Computed values

formula; symmetry; theory; calculated energy gap [eV]
InSn2Br4Cl; #140; HSE; 3.22
CsGeBi; #186; HSE; 0.20
AgSiAsS4; P21; HSE; 2.85
Cs2PtPo2; #71; HSE; 1.32
GeOS; #26; HSE; 4.04
sodium hydroxide (NaOH); #62; GGA-PBE; 3.10
Ba3InO4Cl; #215; HSE; 4.07
AgInSn; #69; r²SCAN; 0.00